K2HfTeO6 in Fm-3m (+1.2% uniaxial strain along [001]) was studied in r²SCAN, where its ε(0) equals 16.7.
tetragonal Ti3NbPd12 in P4/mmm was studied in r²SCAN, where its V/N equals 14.9 Å^3/atom.
Within r²SCAN, monoclinic BaLaSbO5 in P21/c (no spin) is found to have a theoretical smallest direct gap of 1.76 eV.
diamond cubic Si in Fd-3m (at 600 K) was studied in r²SCAN, where its 50% quantile of the κL-weighted phonon frequency distribution equals 107 1/cm and its 90% quantile of the κL-weighted phonon frequency distribution equals 246 1/cm.